Calculated properties

Calculations on Ag2SiTeS4 (space group P1) with hybrid DFT (HSE06) yield a theoretical least direct gap of 1.99 eV, a theoretical band gap with spin-orbit coupling of 1.82 eV and a theoretical least direct gap with spin-orbit coupling of 1.99 eV.
Calculations on Be4BPS4 (space group R3m) with hybrid DFT (HSE06) yield a theoretical least direct gap of 4.44 eV.
With revTPSS, we obtain for ordered AgIn0.5Al0.5Te2 (space group I-4) a theoretical least direct gap of 0.81 eV.
With hybrid DFT (HSE06), we obtain for C10H8N2O6V2Zn (space group P-1) a theoretical least direct gap of 3.47 eV and a theoretical band gap with spin-orbit coupling of 3.47 eV.